Simulation summary

DFT (LDA) run on B2 RuGa finished: unit cell volume = 26.20 Å³, number of atoms in the cell = 2
DFT (r2SCAN) run on MgCu2-type SrPt2 finished: cell volume (Z = 8) = 478.3 Å³
DFT (r2SCAN) run on Mg7Zn2Ga2 [C2/m] finished: cell volume V (Z = 2) = 429.4 Å³
DFT (r2SCAN) run on AgPa3N4S2 [R3m] finished: volume of the unit cell (hexagonal axes) = 514.8 Å³, number of formula units Z = 3, volume per atom = 17.16 Å³
rVV10 run on TiSnS2Se2 [C2/m] finished: cell volume (Z = 2) = 280.3 Å³, volume per atom = 23.36 Å³
hybrid DFT (HSE06) run on RaMnO3 [P63/mmc] finished: unit cell volume = 143.8 Å³, number of formula units Z = 2
DFT (r2SCAN) run on La2YRh4Ga3 [P-4m2] finished: unit cell volume (Z = 1) = 201.7 Å³
DFT-PBEsol run on Ta2WN3 [P-62m] finished: unit-cell volume = 66.56 Å³, number of atoms in the cell = 6
hybrid DFT (HSE06) run on Hf2W [I4/mmm] finished: volume of the unit cell (Z = 2) = 122.2 Å³
SevenNet-l3i5 (machine-learned potential) run on KNa2CuO2 [I4/mmm] finished: conventional cell volume = 205.9 Å³, number of atoms in the cell = 12, volume per atom = 17.16 Å³
rigid-ion Morse (force field) run on Mg4ZnO5 [Immm] finished: unit cell volume (20 atoms) = 188.6 Å³
hybrid DFT (HSE06) run on NbMnSi [P-62m] finished: volume of the unit cell (Z = 3) = 135.2 Å³
DFT (r2SCAN) run on K2CaBeF6 [Fm-3m] finished: unit-cell volume = 513.2 Å³, number of atoms in the cell = 40, volume per atom = 12.83 Å³
HISS run on V3In [P63/mmc] finished: conventional cell volume (Z = 2) = 121.4 Å³, volume per atom = 15.18 Å³
rVV10 run on Sr4PdCuZn2 [P-6m2] finished: conventional cell volume (Z = 1) = 264.8 Å³
r2SCAN+rVV10 run on Mn4GaAl [Cmmm] finished: unit-cell volume = 135.0 Å³, number of atoms in the cell = 12
PBE+D3(BJ) run on ScSbSTe2 [R3m] finished: cell volume (hexagonal axes) = 397.3 Å³, number of formula units Z = 3
rVV10 run on Ta2Se [P4/nmm] finished: volume of the unit cell = 118.5 Å³, number of atoms in the cell = 6, volume per atom = 19.76 Å³
r2SCAN+rVV10 run on Cs2Lu7CCl18 [R-3] finished: unit cell volume (hexagonal axes, 84 atoms) = 2181 Å³, volume per atom = 25.96 Å³
DFT (r2SCAN) run on Y2Cu3Ga5 [P-4m2] finished: unit-cell volume = 172.3 Å³, number of formula units Z = 1, volume per atom = 17.23 Å³
DFT (r2SCAN) run on ZrPdZn4 [P6/mmm] finished: unit cell volume (Z = 1) = 92.46 Å³
MACE-MPA-0 (machine-learned potential) run on ScSb5O12 [R-3m] finished: volume of the conventional unit cell (hexagonal axes, Z = 3) = 743.5 Å³
vdW-DF-C09 run on Li2SbNbO6 [R-3] finished: unit cell volume (hexagonal axes) = 321.1 Å³, number of formula units Z = 3
DFT (r2SCAN) run on KCu4S3 [P4/mmm] finished: volume of the conventional unit cell (8 atoms) = 138.9 Å³